Calculated properties

r2SCAN gives Hf2MnAl3 [P6_3/mmc] a volume of the conventional unit cell of 203.3 Å³ and a number of formula units Z of 2.